Computed values

With r2SCAN+rVV10, we obtain for the (10$\bar{2}$) surface of SrSbAs (P2$_{1}$/m, monoclinic) (outermost layer Sb, subsurface Sr) an E$_{vac}$ − E$_{F}$ of 3.8 eV.

Calculations on the (111) surface of ScRh$_{3}$B (Pm$\bar{3}$m, cubic) (outermost layer B, subsurface ScRh$_{3}$) with r2SCAN meta-GGA yield an E$_{vac}$ − E$_{F}$ of 5.0 eV.

Calculations on the (121) surface of CaRh3Ge2 (Imma) with r2SCAN meta-GGA yield an E$_{vac}$ − E$_{F}$ of 4.3 eV.

Calculations on the (110) surface of Ti3Cu (P4/mmm) (4.0 Å film) with DFT-LDA yield an E$_{vac}$ − E$_{F}$ of 4.0 eV.

Calculations on the (001) surface of Hf$_{2}$Pd$_{2}$InSb (I$\bar{4}$2d, tetragonal) (outermost layer Hf$_{2}$InSb, subsurface 2 Pd) with r2SCAN meta-GGA yield an E$_{vac}$ − E$_{F}$ of 3.9 eV.

With r2SCAN meta-GGA, we obtain for the (100) surface of NiPt (C2/m, monoclinic) (outermost layer Ni, subsurface Pt) an E$_{vac}$ − E$_{F}$ of 5.1 eV.

Calculations on the (110) surface of Au$_{4}$Ag$_{5}$ (I4/mmm, tetragonal) (18.3 Å film) with WC yield an E$_{vac}$ − E$_{F}$ of 4.8 eV.

Calculations on the (001) surface of α″-Fe$_{8}$N (outermost layer half a layer of Fe, subsurface 2 Fe) with r2SCAN meta-GGA yield an E$_{vac}$ − E$_{F}$ of 3.9 eV.

With r2SCAN+rVV10, we obtain for the (0001) surface of TlSn$_{2}$Se$_{3}$ (P$\bar{3}$m1, trigonal) an E$_{vac}$ − E$_{F}$ of 3.8 eV.

With r2SCAN meta-GGA, we obtain for the (111) surface of ZrRh$_{3}$B (Pm$\bar{3}$m, cubic) (outermost layer B, subsurface ZrRh$_{3}$) an E$_{vac}$ − E$_{F}$ of 4.8 eV.

Calculations on the (0001) surface of Sc7P3 (P63mc) (ending in half a plane of Sc over Sc) with r2SCAN meta-GGA yield an E$_{vac}$ − E$_{F}$ of 3.4 eV.

Calculations on the (100) surface of TiIrGe (Pnma, orthorhombic) (outermost layer Ti, subsurface Ir) with r2SCAN meta-GGA yield an E$_{vac}$ − E$_{F}$ of 3.6 eV.

With r2SCAN meta-GGA, we obtain for the (112) surface of SrCu$_{2}$Si$_{2}$ (I4/mmm, tetragonal) an E$_{vac}$ − E$_{F}$ of 3.9 eV.

Calculations on the (101) surface of MgVRhIr (P4mm) (ending in Mg over Ir) with r2SCAN meta-GGA yield an E$_{vac}$ − E$_{F}$ of 4.0 eV.

With BEEF-vdW, we obtain for the (100) surface of YPd$_{5}$Al$_{2}$ (I4/mmm, tetragonal) (4.1 Å film) an E$_{vac}$ − E$_{F}$ of 4.3 eV.

Calculations on the (10$\bar{1}$0) surface of Ti$_{3}$O (P312, trigonal) (outermost layer Ti$_{6}$O$_{2}$, subsurface Ti$_{6}$O$_{3}$) with r2SCAN meta-GGA yield an E$_{vac}$ − E$_{F}$ of 3.1 eV.

With r2SCAN meta-GGA, we obtain for the (211) surface of Ir$_{3}$Ge$_{7}$ (Im$\bar{3}$m, cubic) (outermost layer 2 Ge, subsurface Ir$_{3}$Ge$_{3}$) an E$_{vac}$ − E$_{F}$ of 4.6 eV.

With r2SCAN meta-GGA, we obtain for the (01-13) surface of CsSc2SnTe2 (P-3m1) an E$_{vac}$ − E$_{F}$ of 3.3 eV.

With r2SCAN meta-GGA, we obtain for the (112) surface of MoRhP (Pnma) an E$_{vac}$ − E$_{F}$ of 4.6 eV.

With r2SCAN meta-GGA, we obtain for the (10-11) surface of CaCu5 (P6/mmm) (ending in half a plane of Cu over Cu and Cu) an E$_{vac}$ − E$_{F}$ of 4.2 eV.

Calculations on the (100) surface of Sc$_{2}$Rh$_{5}$AlB$_{2}$ (P4/mbm, tetragonal) (outermost layer B, subsurface Rh) with r2SCAN meta-GGA yield an E$_{vac}$ − E$_{F}$ of 5.0 eV.

With r2SCAN meta-GGA, we obtain for the (112) surface of ScC (Pnma, orthorhombic) an E$_{vac}$ − E$_{F}$ of 3.5 eV.

With r2SCAN meta-GGA, we obtain for the (101) surface of TiMo$_{2}$Fe$_{2}$Ru$_{4}$Zn$_{2}$Sb (I4/mmm, tetragonal) an E$_{vac}$ − E$_{F}$ of 4.5 eV.

Calculations on the (001) surface of ScZr$_{5}$N$_{6}$ (C2/m, monoclinic) (outermost layer half a layer of ScZr$_{2}$, subsurface 3 N) with r2SCAN meta-GGA yield an E$_{vac}$ − E$_{F}$ of 3.5 eV.